DFT results

Ba6Hf5S16 in I4/mmm
functional: r2SCAN + SOC
remark: The undoped crystal's own electrons and holes change the coefficient by 10 μV/K or more up to 10¹⁹ per cm³ at 900 K, and the second set's often at heavier doping and lower temperature too. Those values, of which some even have their sign reversed, hang on the gap, and on giving electrons and holes the same relaxation time. r2SCAN usually makes a gap too narrow. HSE06 gives these bands a gap of 1.32 eV
Seebeck coefficient α at 600 K without doping: -512 uV/K
Seebeck coefficient α at 900 K without doping: -343 uV/K

silver tetrachloroaurate in C2/c
functional: r2SCAN + SOC
remark: The undoped crystal's own electrons and holes change the coefficient by 10 μV/K or more up to 10¹⁸ per cm³ at 600 K and up to 10¹⁹ at 900 K, and the second set's often at heavier doping and lower temperature too. Those values, of which some even have their sign reversed, hang on the gap, and on giving electrons and holes the same relaxation time. r2SCAN usually makes a gap too narrow. HSE06 gives these bands a gap of 1.83 eV
undoped thermopower at 600 K with ∇T along the direction of best electrical conduction: -480 uV/K
undoped thermopower at 900 K with ∇T along the direction of best electrical conduction: -364 uV/K
intrinsic thermopower along the second most conductive direction at 600 K: -285 uV/K
intrinsic thermopower along the second most conductive direction at 900 K: -173 uV/K
intrinsic Seebeck coefficient along the least conductive principal axis at 600 K: 268 uV/K
intrinsic Seebeck coefficient along the least conductive principal axis at 900 K: 156 uV/K

Zr2Ni2GaBi in I-42d
functional: r2SCAN + SOC
remark: The undoped crystal's own electrons and holes change the coefficient by 10 μV/K or more up to 10¹⁹ per cm³ at 600 K and up to 10²⁰ at 900 K, and the second set's often at heavier doping and lower temperature too. Those values, of which some even have their sign reversed, hang on the gap, and on giving electrons and holes the same relaxation time. HSE06 gives these bands a gap of 0.60 eV
a-axis Seebeck coefficient αa (undoped, T = 300 K): -400 uV/K
a-axis Seebeck coefficient αa (undoped, T = 600 K): -220 uV/K
a-axis Seebeck coefficient αa (undoped, T = 900 K): -204 uV/K
undoped thermopower at room temperature with ∇T along c: -137 uV/K
undoped thermopower at 600 K with ∇T along c: -186 uV/K
undoped thermopower at 900 K with ∇T along c: -196 uV/K

ZrS2 in R-3m
functional: r2SCAN + SOC
remark: The undoped crystal's own electrons and holes change the coefficient by 10 μV/K or more up to 10¹⁸ per cm³ at 900 K, and the second set's often at heavier doping and lower temperature too. Those values hang on the gap, and on giving electrons and holes the same relaxation time. r2SCAN usually makes a gap too narrow. HSE06 gives these bands a gap of 1.58 eV
a-axis Seebeck coefficient αa (undoped, T = 600 K): -606 uV/K
a-axis Seebeck coefficient αa (undoped, T = 900 K): -365 uV/K
undoped thermopower at 600 K with ∇T along c: 316 uV/K
undoped thermopower at 900 K with ∇T along c: 201 uV/K

CuInMo2O8 in C2/c
functional: HSE06 + SOC
undoped thermopower at 600 K with ∇T along the direction of best electrical conduction: -84 uV/K
undoped thermopower at 900 K with ∇T along the direction of best electrical conduction: -114 uV/K
intrinsic thermopower along the second most conductive direction at 600 K: -896 uV/K
intrinsic thermopower along the second most conductive direction at 900 K: -632 uV/K
intrinsic Seebeck coefficient along the least conductive principal axis at 600 K: -17 uV/K
intrinsic Seebeck coefficient along the least conductive principal axis at 900 K: -42 uV/K

BiS2 in C2/m
functional: HSE06 + SOC
Seebeck coefficient α at 900 K without doping: -278 uV/K

Na2Zn2O3 in P21/c
functional: r2SCAN + SOC
undoped thermopower at 900 K with ∇T along the direction of best electrical conduction: -588 uV/K
intrinsic thermopower along the second most conductive direction at 900 K: -646 uV/K
intrinsic Seebeck coefficient along the least conductive principal axis at 900 K: -771 uV/K

Y3Cu3Sb4 in I-43d
functional: HSE06 + SOC
Seebeck coefficient α at room temperature without doping: -340 uV/K
Seebeck coefficient α at 600 K without doping: -200 uV/K
Seebeck coefficient α at 900 K without doping: -130 uV/K